DFT results

Compound  Space group  Functional  Remark  Result
fluorite-type PtSn2  Fm-3m, No. 225  r2SCAN  -  conventional cell volume (Z = 4) 273.6 Å³
Mg2Hg2Te3I2  I-4m2  r2SCAN+rVV10  -  conventional cell volume 655.2 Å³; number of formula units Z 2
KInH2  Cmcm, No. 63  HSE06  doubtful: two programs disagree under PBEsol  conventional cell volume (Z = 4) 354.3 Å³; volume per atom 22.15 Å³
KVN2  I4_1/amd, No. 141  MACE-MPA-0 (machine-learned potential)  -  conventional cell volume (16 atoms) 282.5 Å³